According to hybrid DFT (HSE06), Ac$_{3}$PN$_{5}$ (I4/mcm, no. 140) has a calculated bandgap energy of 0.00 eV.

According to DFT (r2SCAN), ZrTi$_{2}$Ni$_{4}$Sb$_{4}$ (I-42m, no. 121) has a calculated bandgap energy of 0.84 eV.

According to DFT (PBEsol), WIr2Al8 (Immm) has a calculated bandgap energy of 0.00 eV.

According to HSE06+D3(BJ), Ta$_{2}$SnS$_{6}$ (P1, no. 1) (ordered, space group P1) has a calculated bandgap energy of 0.61 eV.

According to hybrid DFT (HSE06), YbRh$_{2}$Ge$_{2}$ (I4/mmm, no. 139) has a calculated bandgap energy of 0.00 eV.

According to hybrid DFT (HSE06), SrCoSeO$_{6}$ (C2, no. 5) has a calculated bandgap energy of 2.82 eV.

According to hybrid DFT (HSE06), RaGa$_{2}$Br$_{6}$ (R3, no. 146) has a calculated bandgap energy of 4.21 eV.

At the r2SCAN+rVV10 level, NaAcPo2 (R-3m) shows a calculated bandgap energy of 1.68 eV.

According to hybrid DFT (HSE06), C$_{6}$H$_{8}$N$_{2}$O$_{6}$ (C2/c, no. 15) has a calculated bandgap energy of 4.60 eV.

At the DFT (r2SCAN) level, FrICl2 (R-3m) shows a calculated bandgap energy of 2.56 eV.

At the hybrid DFT (HSE06) level, (C$_{2}$H$_{6}$)(CH$_{4}$)(HCl)$_{2}$(PBrF$_{2}$) (P1, no. 1) shows a calculated bandgap energy of 6.17 eV.

At the HISS level, InAl$_{3}$Sb$_{4}$ (P3m1, no. 156) shows a calculated bandgap energy of 1.51 eV.

At the DD-RSH-CAM level, LiAg$_{2}$Cl$_{3}$ (Fmmm, no. 69) shows a calculated bandgap energy of 4.05 eV.

At the hybrid DFT (HSE06) level, TiVSn$_{2}$O$_{8}$ (Immm, no. 71) shows a calculated bandgap energy of 3.00 eV.

According to hybrid DFT (HSE06), Hf$_{3}$Ni$_{4}$Bi$_{4}$ (I-42m, no. 121) has a calculated bandgap energy of 0.56 eV.

According to hybrid DFT (HSE06), Ba$_{2}$Pd$_{4}$Bi$_{3}$As (P-4m2, no. 115) has a calculated bandgap energy of 0.00 eV.

According to hybrid DFT (HSE06), AlSnBrCl$_{4}$ (C2/m, no. 12) has a calculated bandgap energy of 4.23 eV.

According to hybrid DFT (HSE06), Co$_{2}$FeSi (P4/mmm, no. 123) has a calculated bandgap energy of 0.00 eV.

At the hybrid DFT (HSE06) level, the (11-20) surface of Nb2CuCS2 (P3m1) (6.6 Å film) shows a calculated bandgap energy of 0.00 eV.

According to hybrid DFT (HSE06), TlMnCrS$_{3}$ (P2$_{1}$/m, no. 11) has a calculated bandgap energy of 1.52 eV.

According to hybrid DFT (HSE06), rhombohedral perovskite LaCuO$_{3}$ (under uniaxial strain of +2.4% in the [0001] direction, other dimensions fixed) has a calculated bandgap energy of 0.00 eV.

According to DFT (r2SCAN), Ta$_{2}$CrMn$_{8}$Al (Cm, no. 8) has a calculated bandgap energy of 0.00 eV.

According to DFT (r2SCAN), Ba2SrMnO6 (Fm-3m) has a calculated bandgap energy of 0.00 eV.

At the hybrid DFT (HSE06) level, LiUCl5 (C2/c) shows a calculated bandgap energy of 3.21 eV.

At the hybrid DFT (HSE06) level, CsCdP (P6$_{3}$/mmc, no. 194) shows a calculated bandgap energy of 1.07 eV.

At the HISS level, In2Ga3P3Se3 (Pmm2) shows a calculated bandgap energy of 1.84 eV.

At the hybrid DFT (HSE06) level, Co$_{2}$PtSe$_{6}$ (C2/m, no. 12) shows a calculated bandgap energy of 0.00 eV.

According to HISS+SOC, CuWS$_{4}$ (P2/c, no. 13) (under an applied pressure of 2 GPa) has a calculated bandgap energy of 0.00 eV.

According to hybrid DFT (HSE06), Ta2CrIr (P4/mmm) (-1.2% biaxial strain in the (001) plane) has a calculated bandgap energy of 0.00 eV.

At the hybrid DFT (HSE06) level, the (100) surface of alpha-VIr (Cmmm, no. 65) (film 5.8 angstroms in thickness) shows a calculated bandgap energy of 0.00 eV.

According to DFT (PBEsol), In$_{2}$AlGaS$_{4}$ (Cm, no. 8) (+0.5% (010) biaxial strain) has a calculated bandgap energy of 0.87 eV.

According to GAM, Pb$_{4}$SnS$_{4}$Se (R-3m, no. 166) (-2% (0001) biaxial strain) has a calculated bandgap energy of 0.47 eV.